DFT results

TaHfBa2O6 (space group No. 225)
functional: r²SCAN
volume of the conventional unit cell: 564.8 Å³
number of atoms in the cell: 40

Hg2STe (space group No. 26)
functional: AM05
volume of the conventional unit cell (8 atoms): 242.3 Å³